## AlOCl (aluminum oxychloride) (space group Pmmn)
vdW-DF3-opt2 results
total spin moment: 0.00 μB per formula unit

## MgTi2Ta2N5 (space group R-3m)
DFT-r2SCAN results
total spin moment: 0.00 μB per formula unit

## CrNi (space group P4/mmm)
DFT (LDA) results
total spin moment: 0.00 μB per formula unit

## Ru2FePd5 (space group I4/mmm)
DFT-PBEsol results
remark: not the ground state
total spin moment: 3.69 μB per formula unit